{"formula": "YFePt6", "sg": "P4/mmm", "xc": "r2SCAN", "yttrium electric field gradient (Vzz) [×10²¹ V/m²]": 0.01, "iron electric field gradient (Vzz) [×10²¹ V/m²]": -1.22, "(Vxx − Vyy)/Vzz at the Fe site": 0.00}
{"formula": "C22H14Br2F4N6O2Zn", "sg": "C2", "xc": "r2SCAN+rVV10", "conduction-band effective mass along a [mₑ]": 3.3, "effective mass of electrons along the crystallographic b axis [mₑ]": 16}
{"formula": "HfO2(210) (Pca21)/Ca2GeO4(010) (Pnma) heterojunction", "xc": "r2SCAN+rVV10 with HSE06 band edges", "VBO (film relative to the substrate) [eV]": -0.19, "CBO (film relative to the substrate) [eV]": 0.39}
{"formula": "Mg4Ag5Ga2", "sg": "C2/m", "xc": "r2SCAN", "DOS at EF [per eV per atom]": 0.25}
{"formula": "AgIn3P2Se2", "sg": "P-4m2", "case": "vacancy on the selenium sublattice (V_Se)", "xc": "DD-RSH-CAM", "(+2/0) thermodynamic transition level above the valence band edge [eV]": 0.46, "(+2/0) thermodynamic transition level below the conduction band edge [eV]": 0.69, "(0/−1) thermodynamic transition level above the valence band edge [eV]": 1.06, "(0/−1) thermodynamic transition level below the conduction band edge [eV]": 0.09}
{"formula": "Ca2Pt4Ga3Ge", "sg": "P-4m2", "xc": "r2SCAN", "mean Bader atomic volume of calcium [Å³]": 13.5, "mean Bader atomic volume of platinum [Å³]": 24.9, "mean Bader atomic volume of gallium [Å³]": 14.4, "mean Bader atomic volume of germanium [Å³]": 16.2}
{"formula": "BaMg4Si3", "sg": "P4/mmm", "case": "electrons in the conduction band", "xc": "HSE06 with spin–orbit coupling", "thermoelectric power (TEP) at 300 K with doping of 1e+18 per cubic centimetre [uV/K]": 31, "thermoelectric power (TEP) at 300 K with doping of 1e+19 per cubic centimetre [uV/K]": 30, "thermoelectric power (TEP) at 300 K with doping of 1e+20 per cubic centimetre [uV/K]": 15, "thermoelectric power (TEP) at 300 K with doping of 1e+21 per cubic centimetre [uV/K]": -19}
{"formula": "CrNi4Ru", "sg": "C2/m", "xc": "r2SCAN", "max. atomic-sphere spin moment ms [μB]": 2.41}